First-principles data

NbC (P63/mmc); r²SCAN; unit cell volume (12 atoms): 134.8 Å³
hexagonal MoW₂N₃ (P6̄m2); GGA-PBEsol; cell volume: 60.37 Å³; number of atoms in the cell: 6
monoclinic Tl₂Li₂STe₃ (C2); optB88-vdW; cell volume V: 511.9 Å³; number of atoms in the cell: 16; volume per atom: 31.99 Å³
GeS2 (Pnnm); r²SCAN; unit cell volume: 133.3 Å³; number of formula units Z: 2